First-principles data

Nb2W2CN (P4mm)
functional: GGA-PBEsol
unit cell volume (Z = 1): 75.12 Å³

orthorhombic silicon(IV) sulfide
functional: GGA-PBE
unit cell volume (12 atoms): 396.2 Å³
volume per atom: 33.02 Å³

Ce2SbON (P42/mmc)
functional: r²SCAN
unit cell volume (10 atoms): 201.0 Å³

Cs2Be2Br5Cl (Cm)
functional: GGA-PBEsol
unit cell volume (20 atoms): 643.1 Å³
volume per atom: 32.16 Å³

c-trihafnium tetranitride
functional: LDA
conventional cell volume (28 atoms): 285.6 Å³

Rh3Si (I4/mcm)
functional: GGA-PBEsol
cell volume: 210.5 Å³
number of formula units Z: 4

MnFe5Ni2 (I4/mmm)
functional: GGA-PBEsol
cell volume V (16 atoms): 176.4 Å³
volume per atom: 11.02 Å³

Ba2ZnWO6 (Fm-3m)
functional: PET-OMAD-S (machine-learned potential)
unit cell volume: 530.9 Å³
number of atoms in the cell: 40

Ba4Sr4CuAg3Sb4 (P-43m)
functional: r²SCAN
volume of the conventional unit cell: 536.8 Å³
number of atoms in the cell: 16

AgAl3As2Se2 (P-4m2)
functional: HSE
unit-cell volume (Z = 1): 191.3 Å³

Ta2V3Cu (P63/mmc)
functional: r²SCAN
volume of the unit cell (Z = 2): 174.6 Å³

YbNi4As2 (P42/mnm)
functional: r²SCAN
unit cell volume: 192.4 Å³
number of formula units Z: 2

KMgPCl6 (P312)
functional: r²SCAN
cell volume (9 atoms): 245.6 Å³

LiMgAs (F-43m)
functional: GGA-PBEsol
unit cell volume (12 atoms): 234.1 Å³

BaCaPdO4 (P2/m)
functional: B3LYP+SOC
unit cell volume (7 atoms): 119.1 Å³
volume per atom: 17.02 Å³

NbTi3Si2Ge2 (Pmmm)
functional: GGA-PBE
cell volume V (Z = 1): 126.1 Å³

ruthenium tetraphosphide (C2221)
functional: MACE-MPA-0 (machine-learned potential)
unit cell volume (20 atoms): 312.5 Å³

ErScP2O8 (I-4m2)
functional: GGA-PBEsol
unit cell volume: 267.5 Å³
number of formula units Z: 2

Zn3HgW2O8 (P1)
functional: HSE
unit cell volume: 199.5 Å³
number of atoms in the cell: 14

In2AsPS6 (Imm2)
functional: GGA-PBEsol
unit cell volume: 461.4 Å³
number of atoms in the cell: 20

Dy4UC4 (C2/m)
functional: r²SCAN
cell volume V: 324.0 Å³
number of atoms in the cell: 18
volume per atom: 18.00 Å³

LiSnBi (F-43m)
functional: vdW-DF-cx
unit cell volume: 382.4 Å³
number of atoms in the cell: 12
volume per atom: 31.87 Å³

Sr2Mn3Bi2O2 (I4/mmm)
functional: r²SCAN
conventional cell volume: 374.8 Å³
number of atoms in the cell: 18
volume per atom: 20.82 Å³

Au6In2Sn (C2/m)
functional: r²SCAN+SOC
volume of the unit cell (Z = 2): 359.7 Å³